Simulation summary

HSE06+D3(BJ) gives Ca$_{4}$SO$_{3}$ (Pm$\bar{3}$m, No. 221) a calculated band gap of 4.28 eV.

r²SCAN gives GdMg$_{3}$N$_{3}$ (P6$_{3}$/mmc, No. 194) a calculated band gap of 1.82 eV.

HSE06@PBE gives NaSnN (P6$_{3}$mc, No. 186) a calculated band gap of 1.69 eV.

HSE predicts that Li$_{3}$SCl (R3m, No. 160) has a calculated band gap of 3.96 eV.

GW (G₀W₀@r2SCAN) gives Ta$_{2}$NbN$_{5}$ (Cmcm, No. 63) (start: r²SCAN) a calculated band gap of 1.86 eV.

GGA-PBEsol predicts that B$_{3}$As$_{2}$N (P3m1, No. 156) has a calculated band gap of 0.00 eV.

GGA-PBE predicts that fluorite-type CoSi$_{2}$ (at 8 gigapascals) has a calculated band gap of 0.00 eV.

GGA-PBEsol predicts that LiZnF$_{3}$ (Pm$\bar{3}$m, No. 221) has a calculated band gap of 3.08 eV.

HSE predicts that BaAlGeH (P3m1, No. 156) has a calculated band gap of 1.20 eV.

HSE predicts that NbSe2I2 (C2/m) has a calculated band gap of 1.82 eV.

r2SCANh gives Cs$_{2}$BiO$_{2}$I (C2/m, No. 12) a calculated band gap of 2.51 eV.

r2SCAN+rVV10 predicts that BaIrAs (P2$_{1}$3, No. 198) has a calculated band gap of 0.00 eV.

r²SCAN gives Th$_{2}$Ga (I4/mcm, No. 140) a calculated band gap of 0.00 eV.

DFT-LDA predicts that Li8GeO6 (P63cm) has a calculated band gap of 3.86 eV.

In the lab, unstrained CdTe (zinc blende, F-43m) shows a band gap of 1.5 eV. GGA-PBEsol gives zincblende CdTe (F$\bar{4}$3m, No. 216) (under uniaxial strain of +0.8% in the [110] direction) a calculated band gap of 0.62 eV.

GGA-PBE predicts that CaS$_{3}$ (Pmm2, No. 25) (at 0.5 gigapascals) has a calculated band gap of 0.00 eV.